Simulation summary

K4CdAs2 in R-3m
functional: BLYP+D3(BJ)
elastic constant C13: 9.76 GPa
elastic constant C33: 43.30 GPa
elastic constant C44: 4.86 GPa
Voigt-Reuss-Hill Poisson ratio ν_VRH: 0.311
polycrystalline P-wave velocity: 3.308 km s⁻¹
speed of sound (shear waves, polycrystal): 1.734 km s⁻¹

ZrHfRu2 in P4/mmm
functional: DFT (PBEsol)
elastic constant C13: 118.4 GPa
elastic constant C33: 380.7 GPa
elastic constant C44: 76.87 GPa
Drude ħω_p (rms average over x, y and z): 4.550 eV
intraband plasma frequency ω_p (E ∥ ab): 4.545 eV
c-axis unscreened plasma energy: 4.561 eV

B7NP6 in I-4m2
functional: GFN1-xTB (tight binding)
elastic constant C13: 102.2 GPa
elastic constant C33: 330.6 GPa
elastic constant C44: 134.1 GPa
Voigt-Reuss-Hill Poisson ratio ν_VRH: 0.202
Vickers hardness (empirical model): 19.81 GPa
polycrystalline P-wave velocity: 10.90 km s⁻¹

Al5PAs2Sb2 in I-4m2, on the lattice of Ga5PAs2Sb2
functional: r2SCAN meta-GGA
elastic constant C13: 53.82 GPa
elastic constant C33: 108.0 GPa
elastic constant C44: 51.42 GPa
Voigt-Reuss-Hill Poisson ratio ν_VRH: 0.264
polycrystalline P-wave velocity: 5.780 km s⁻¹
speed of sound (shear waves, polycrystal): 3.271 km s⁻¹

Cs5AgBr4 in I4/mmm
functional: DFT (PBEsol)
elastic constant C13: 3.27 GPa
elastic constant C33: 26.58 GPa
elastic constant C44: 2.73 GPa
Voigt-Reuss-Hill Poisson ratio ν_VRH: 0.301
polycrystalline P-wave velocity: 2.157 km s⁻¹
speed of sound (shear waves, polycrystal): 1.150 km s⁻¹

Ga2Se2S in R3m
functional: rev-vdW-DF2
remark: doubtful: the cells may differ in a second way, such as a distortion that only some of them made, so their differences needn't come from the stated change
elastic constant C13: 15.01 GPa
elastic constant C33: 44.81 GPa
elastic constant C44: 10.73 GPa

Hf3Co4Zn in R-3m
functional: DFT (PBEsol)
elastic constant C13: 118.0 GPa
elastic constant C33: 282.7 GPa
elastic constant C44: 57.93 GPa
maximum spin magnetic moment on a single atom: 0.664 μB
Voigt-Reuss-Hill Poisson ratio ν_VRH: 0.329
polycrystalline P-wave velocity: 4.627 km s⁻¹

ScPt2Zn in P4/mmm
functional: HSE06 hybrid DFT
elastic constant C13: 100.9 GPa
elastic constant C33: 333.1 GPa
elastic constant C44: 62.77 GPa
Voigt-Reuss-Hill Poisson ratio ν_VRH: 0.346

BaInGeH in P3m1
functional: HISS
elastic constant C13: 19.73 GPa
elastic constant C33: 56.69 GPa
elastic constant C44: 35.55 GPa
Voigt-Reuss-Hill Poisson ratio ν_VRH: 0.190
polycrystalline P-wave velocity: 4.006 km s⁻¹
speed of sound (shear waves, polycrystal): 2.478 km s⁻¹

Mn2Co3Ge in P-3m1, at 6 GPa
functional: r2SCAN meta-GGA
elastic constant C13: 122.7 GPa
elastic constant C33: 466.0 GPa
elastic constant C44: 106.7 GPa
maximum spin magnetic moment on a single atom: 3.129 μB
Voigt-Reuss-Hill Poisson ratio ν_VRH: 0.278
polycrystalline P-wave velocity: 6.750 km s⁻¹